Simulation summary

[r2SCAN+rVV10] orthorhombic YCoSn (Pnma, #62): volume = 21 Å³ per atom
[r²SCAN] amorphous Ni72W22Cu6 (remark: a learned potential made the glass): density = 12.180 g/cm³, mean coordination = 12.328, mean bond length = 2.546 Å, formation energy = 0.129 eV/atom
[r2SCAN+U] TlPuCl5 (C2/c): net moment = 0.0 μB per atom
[r2SCAN with HSE06 band edges] monoclinic Ba2Mg3F10 (C2/m, #12), oxygen incorporated on the fluorine sublattice, 4i site at (0.37, 0, 0.26): transition level above valence band (+1/0) = 1.91 eV, transition level below conduction band (+1/0) = 7.58 eV, transition level above valence band (0/-1) = 4.38 eV, transition level below conduction band (0/-1) = 5.10 eV